AuGaSiO$_{5}$ in Cmcm was studied in r²SCAN, where its cell volume equals 828.8 Å³ and its number of atoms in the cell equals 64.

Within PBE+D3(BJ), Bi2InSbS6 in Cm is found to have a unit cell volume of 472.9 Å³, a number of atoms in the cell of 20 and a volume per atom of 23.65 Å³.

Within HSE06, double perovskite MoO<sub>6</sub>Sr<sub>2</sub>Ti in Fm-3m is found to have a unit cell volume (40 atoms) of 483.1 Å³.

Zn2TiO4 in C2/m was studied in r²SCAN, where its unit-cell volume (14 atoms) equals 157.5 Å³.

ilmenite-type manganese metastannate was studied in r2SCAN+U, where its unit cell volume (hexagonal axes, Z = 6) equals 363.0 Å³.

CaAg$_{2}$ in Imma was studied in r²SCAN, where its conventional cell volume equals 276.1 Å³ and its number of atoms in the cell equals 12.

LaLuS2 in R-3m was studied in HISS, where its cell volume (hexagonal axes) equals 266.8 Å³, its number of formula units Z equals 3 and its volume per atom equals 22.23 Å³.

Sc$_{2}$InSn in P4/mmm was studied in r²SCAN, where its unit cell volume (Z = 1) equals 89.52 Å³.

CsPbBr$_{2}$Cl in P4/mmm was studied in PET-OMat-S+D3(BJ) (machine-learned potential), where its volume of the conventional unit cell (Z = 1) equals 199.3 Å³.

Within HISS, MnIn in P4/mmm (remark: doubtful) is found to have a volume of the unit cell of 41.15 Å³ and a number of atoms in the cell of 2.

MnPd$_{2}$O$_{4}$ in I4$_{1}$/amd was studied in r2SCAN+U, where its volume of the unit cell equals 338.2 Å³ and its number of atoms in the cell equals 28.

Within r2SCAN+rVV10, IrTeCl in P$\bar{3}$m1 is found to have a cell volume of 141.5 Å³, a number of formula units Z of 2 and a volume per atom of 23.58 Å³.

zinc monoselenide (ZnSe) in P4$_{2}$/mnm was studied in WC, where its unit-cell volume (Z = 4) equals 194.5 Å³ and its volume per atom equals 24.31 Å³.

RbAlH$_{4}$ in I$\bar{4}$m2 was studied in PBE, where its volume of the unit cell (12 atoms) equals 216.4 Å³ and its volume per atom equals 18.03 Å³.

Within PBE+D3(BJ), PbSiO4 in I41md is found to have a unit cell volume of 266.1 Å³, a number of formula units Z of 4 and a volume per atom of 11.09 Å³.

Within r2SCAN+rVV10, RbNaSc2Cl8 in R-3 is found to have a volume of the unit cell (hexagonal axes) of 1022 Å³ and a number of atoms in the cell of 36.

Within r²SCAN, Ba$_{2}$IrSi$_{3}$ in P6/mmm is found to have a volume of the unit cell of 306.2 Å³ and a number of formula units Z of 2.

Within PBEsol, Hf$_{2}$Nb$_{2}$C$_{3}$ in C2/m is found to have a unit cell volume of 184.0 Å³ and a number of atoms in the cell of 14.

anti-Ruddlesden-Popper Sr4Sb2O in I4/mmm was studied in r²SCAN, where its unit cell volume equals 431.0 Å³ and its number of atoms in the cell equals 14.

Li2Co3F8 in R-3m was studied in rev-vdW-DF2, where its volume of the unit cell (hexagonal axes) equals 449.8 Å³, its number of formula units Z equals 3 and its volume per atom equals 11.53 Å³.

NbMo in Cmm2 was studied in PBEsol, where its unit cell volume (12 atoms) equals 195.6 Å³ and its volume per atom equals 16.30 Å³.

Within r²SCAN, GaSb$_{4}$P$_{2}$As$_{3}$ in Imm2 is found to have a unit cell volume (20 atoms) of 558.2 Å³ and a volume per atom of 27.91 Å³.

Within PBE, Pr$_{3}$GaC in Pm$\bar{3}$m is found to have a unit cell volume (5 atoms) of 122.1 Å³.

Within SOGGA, Rh$_{3}$GaC in Pm$\bar{3}$m is found to have a unit cell volume of 63.10 Å³ and a number of formula units Z of 1.